Computed values

| Formula | Symmetry | Theory | Conventional cell volume (Z = 2) [Å³] | Volume per atom [Å³] |
|---|---|---|---|---|
| TiNb3Co4Cu2 | Amm2 | PET-OMat-S (machine-learned potential) | 280.3 | 14.02 |